Calculated properties

Co2PtSc (P4/mmm, #123), parallel spins | TM | net moment: 0.70 μB per atom
KErTe2 (R-3m) | r2SCAN meta-GGA (remark: 4f moments left out) | net moment: 0.00 μB per atom
TiV3Ge2C2 (P3m1) | r2SCAN meta-GGA | net moment: 0.00 μB per atom
B2 MnPd (Pm-3m), +2% biaxial strain in the (110) plane | HSE06 hybrid DFT (remark: not the ground state) | net moment: 2.43 μB per atom
B2 TaW | r2SCAN meta-GGA | net moment: 0.00 μB per atom
B2 NiAl (Pm-3m) | r2SCAN meta-GGA | net moment: 0.00 μB per atom
F12FrHg3Na4 (Im-3, #204) | r2SCAN meta-GGA | net moment: 0.05 μB per atom
BaMn2P2 (I4/mmm, #139) | revPBE+D3 | net moment: 0.58 μB per atom